Calculated properties

* Sr2PtSi3 [Fmmm]: r2SCAN meta-GGA energy above hull 0.0 meV/atom, cohesive energy 4.70 eV/atom, states at Fermi level 0.35 per eV per atom, unenhanced Sommerfeld coefficient 5.04 mJ/(mol K²), density 5.45 g/cm³, formation energy with spin-orbit coupling -0.810 eV/atom
* RhSn2 [Cmce], +2% uniaxial strain along [100], other dimensions held: PBEsol+DMFT electronic heat capacity coefficient γ 2.448 mJ/(mol K²)
* AsNTcTh [No. 129]: r2SCAN meta-GGA energy above hull 0.0 meV/atom, cohesive energy 6.19 eV/atom, states at Fermi level 0.29 per eV per atom, unenhanced Sommerfeld coefficient 2.76 mJ/(mol K²), density 9.48 g/cm³, formation energy with spin-orbit coupling -1.226 eV/atom
* B2Hf4InSn [No. 187]: r2SCAN meta-GGA energy above hull 69 meV/atom, cohesive energy 6.01 eV/atom, states at Fermi level 0.39 per eV per atom, unenhanced Sommerfeld coefficient 7.28 mJ/(mol K²), density 10.69 g/cm³, formation energy with spin-orbit coupling -0.577 eV/atom
* Co4Ni3Pt [No. 25], -1% biaxial strain in the (010) plane: PBEsol+DMFT electronic heat capacity coefficient γ 141.20 mJ/(mol K²)
* Ti8C2N3 [C2/m], element: Ti: r2SCAN, harmonic, at constant volume harmonic heat capacity at 298 K by r2SCAN 240 J/(mol K)
* CaAgCuCl4 [Pnma]: PET-MAD, harmonic, on a structure that the potential relaxed and DFT didn't ratio of the lowest phonon gap's upper edge to its lower (1 if there is no gap) by a learned potential 1, zero-point energy by a learned potential 24.9 meV per atom, vibrational entropy at 298 K by a learned potential 294.0 J/(mol K)
* Ca4MgGa2 [R-3m]: r2SCAN meta-GGA energy above hull 50 meV/atom, cohesive energy 2.56 eV/atom, states at Fermi level 0.63 per eV per atom, unenhanced Sommerfeld coefficient 10.36 mJ/(mol K²), density 2.68 g/cm³